Simulation summary

Formula  Space group  Method  Plasma frequency [eV]  Root-mean-square Fermi velocity [×10⁵ m/s]  ρ_0 × λ [×10⁻¹⁶ Ω m²]  Lowest Drude plasma frequency [eV]  Largest principal plasma frequency [eV]  ρ × λ (best axis) [×10⁻¹⁶ Ω m²]
HfRhGa  No. 189  r2SCAN  2.64  2.41  20.3  2.29  3.23  14.5